First-principles data

With rev-vdW-DF2, we obtain for TaMo2WS8 (Imm2) a unit cell volume (24 atoms) of 436.4 Å³ and a volume per atom of 18.18 Å³.

With PBEsol, we obtain for Ni₇Al₂Si₂ (P6̄m2) a unit cell volume of 126.6 Å³ and a number of formula units Z of 1.

Calculations on ScVGe (I4/mmm) with r2SCAN yield a unit cell volume of 212.9 Å³ and a number of formula units Z of 4.

Calculations on YZrCd2 (P4/mmm) with vdW-DF yield a unit cell volume of 98.37 Å³, a number of atoms in the cell of 4 and a volume per atom of 24.59 Å³.

With r2SCAN, we obtain for Pd₁₂CuAl₃ (P4/mmm) a unit cell volume (16 atoms) of 230.7 Å³.

Calculations on L21 TiCo₂Sn with vdW-DF-C09 yield a unit cell volume (16 atoms) of 218.7 Å³ and a volume per atom of 13.67 Å³.

With PBEsol, we obtain for Cd2SSe (R-3m) a unit cell volume (hexagonal axes, 12 atoms) of 250.5 Å³ and a volume per atom of 20.87 Å³.

With r2SCAN, we obtain for YPt₃B (I4mm) a unit cell volume of 158.5 Å³, a number of formula units Z of 2 and a volume per atom of 15.85 Å³.